DFT results

crystal, space group, method, direct absorption coefficient at 589 nm [per μm], theoretical maximum power conversion efficiency of a 0.5 μm thick solar cell from direct absorption [%]
Zr3Pt3As4 (zirconium platinum arsenide), "I-43d, no. 220", r²SCAN shifted to the HSE06 gap, 42, 25.5